First-principles data

When AlSbO4 (Cmmm) (at 300 K) is calculated with r2SCAN, the lattice thermal conductivity κL of an individual 100 nm crystallite along the a axis is 21 W/m-K, the κL ∥ b (within one 100 nm grain) is 15 W/m-K and the grain-interior phonon thermal conductivity parallel to c at 100 nm grain size is 34 W/m-K.
When monoclinic silver manganese vanadium oxide (AgMnV2O7) (C2) (evaluated at temperature T = 300 K) is calculated with r2SCAN+U, the lattice thermal conductivity κL of an individual 100 nm crystallite along the a axis is 1.1 W/m-K, the κL ∥ b (within one 100 nm grain) is 0.97 W/m-K and the grain-interior phonon thermal conductivity parallel to c at 100 nm grain size is 1.3 W/m-K.
We ran r2SCAN on monoclinic ordered Sr0.2Ca0.8O (C2/m) (evaluated at temperature T = 600 K) and found that its lattice thermal conductivity κL of an individual 100 nm crystallite along the a axis is 2.9 W/m-K, its κL ∥ b (within one 100 nm grain) is 3.7 W/m-K and its grain-interior phonon thermal conductivity parallel to c at 100 nm grain size is 2.6 W/m-K.
We ran r2SCAN on SrAl4Sb2O12 (I4/m) (at 300 K) and found that its lattice thermal conductivity κL of an individual 100 nm crystallite along the a axis is 3.3 W/m-K, its κL ∥ b (within one 100 nm grain) is 3.3 W/m-K and its grain-interior phonon thermal conductivity parallel to c at 100 nm grain size is 4.9 W/m-K.